crystal; space group; functional; cell volume [Å³]; number of formula units Z
CsKS; P6₃/mmc, no. 194; PBEsol; 199.9; 2